DFT results

Q: What does r2SCAN+rVV10 give for trigonal Si3N4 (10-10) on top of WC (10-11) (remark: this method missed its lab check)?
A: The optical dielectric constant of the film along the surface normal is 4.07.

Q: What does r2SCAN+rVV10 give for Fd-3m MgAl2O4(110) on Pm-3m NiAl(110) (remark: this method missed its lab check)?
A: The optical dielectric constant of the film along the surface normal is 2.94.

Task: estimate the r2SCAN+rVV10 result for monoclinic Al2O3 (100) on top of WC (10-10) (remark: this method missed its lab check).
Answer: optical dielectric constant of the film along the surface normal 3.02